Simulation summary

r2SCAN meta-GGA gives Li on Zn's site next to a vacancy of Ga in InGaZnO4 (space group P2/m) (an ordered alloy) (remark: Li_Zn–v_Ga(-3) can rearrange into a lower defect; Li_Zn–v_Ga can rearrange into a lower defect; v_Ga(-2) can rearrange into a lower defect; v_Ga can rearrange into a lower defect) a binding energy (positive if they attract) (Li_Zn(-1) + v_Ga(-2) → Li_Zn–v_Ga(-3)) of -0.60 eV.
HSE06 hybrid DFT gives a defect pair of fluorine in an interstitial position and oxygen replacing carbon (F_i–O_C) in 4H-silicon carbide a binding energy (positive if they attract) (Fermi level at the valence band's top) of 1.12 eV, a binding energy (positive if they attract) (Fermi level at mid-gap) of 2.99 eV, a binding energy (positive if they attract) (Fermi level at the conduction band's bottom) of 1.44 eV and a binding energy (positive if they attract) (between neutral defects) of 4.58 eV.